Computed values

r2SCAN and r2SCAN+rVV10 run on paraelectric ISSb finished: optical permittivity ε_opt = 9.05, ionic dielectric constant = 113, refractive index = 3.01, birefringence magnitude = 0.949, electronic zero-frequency reflectivity R(0) = 0.251, electronic polarisability = 15.7 Å³ per formula unit [experiment: ISSb (phase not stated): electronic permittivity = 10 (along c, 295 K), refractive index = 3.8 (single crystal, greatest principal value, typical value)]
r2SCAN run on AlS₅SbSr₂ (#36) (remark: has imaginary modes) finished: optical permittivity ε_opt = 6.06, refractive index = 2.46, birefringence magnitude = 0.267, electronic zero-frequency reflectivity R(0) = 0.178, electronic polarisability = 32.6 Å³ per formula unit, highest infrared-active longitudinal optical mode frequency = 491 cm⁻¹
HSE06 run on GaO₄Ta (#65) finished: optical permittivity ε_opt = 4.39, refractive index = 2.09, birefringence magnitude = 0.260, electronic zero-frequency reflectivity R(0) = 0.125, electronic polarisability = 8.26 Å³ per formula unit
r2SCAN run on BaPbGeO4 (P212121) finished: optical permittivity ε_opt = 3.88, ionic dielectric constant = 9.98, refractive index = 1.97, birefringence magnitude = 0.031, electronic zero-frequency reflectivity R(0) = 0.107, electronic polarisability = 14.3 Å³ per formula unit
r2SCAN+U and HSE06 run on TaNbV2O6 (R3) finished: optical permittivity ε_opt = 7.67, ionic dielectric constant = 10.9, refractive index = 2.77, birefringence magnitude = 0.090, electronic zero-frequency reflectivity R(0) = 0.220, electronic polarisability = 18.6 Å³ per formula unit
HSE06 run on Al₆CaMg₂O₁₂ (#174) finished: optical permittivity ε_opt = 3.14, frequency of the lowest-lying optic mode at the zone centre = 92 cm⁻¹, highest Γ-point phonon frequency including LO–TO splitting = 842 cm⁻¹
HSE06 run on OSn (#64) finished: optical permittivity ε_opt = 6.90, refractive index = 2.63, birefringence magnitude = 0.284, electronic zero-frequency reflectivity R(0) = 0.201, electronic polarisability = 5.59 Å³ per formula unit [experiment: OSn (P4/nmm): refractive index = 2.78 (at 589 nm)]
HSE06 run on CaY2S4 (Pnma) finished: optical permittivity ε_opt = 5.28, refractive index = 2.30, birefringence magnitude = 0.091, electronic zero-frequency reflectivity R(0) = 0.155, electronic polarisability = 23.3 Å³ per formula unit
r2SCAN run on BaO₂Zn (#33) (remark: has imaginary modes) finished: optical permittivity ε_opt = 3.90, ionic dielectric constant = 8.40, refractive index = 1.97, birefringence magnitude = 0.079, electronic zero-frequency reflectivity R(0) = 0.107, electronic polarisability = 8.00 Å³ per formula unit
r2SCAN+U and HSE06 run on Gd₂Ni₂O₅ (#123) (remark: has imaginary modes) finished: optical permittivity ε_opt = 5.55, refractive index = 2.36, birefringence magnitude = 0.104, electronic zero-frequency reflectivity R(0) = 0.163, electronic polarisability = 14.9 Å³ per formula unit, highest infrared-active longitudinal optical mode frequency = 736 cm⁻¹
LDA run on scheelite-type EuO₄W finished: optical permittivity ε_opt = 17.3 [experiment: electronic permittivity = 3.24 (scheelite type)]
r2SCAN run on ZrRhAs (F-43m) finished: optical permittivity ε_opt = 15.4, ionic dielectric constant = 5.98, refractive index = 3.92, birefringence magnitude = 0.000, electronic zero-frequency reflectivity R(0) = 0.353, electronic polarisability = 11.1 Å³ per formula unit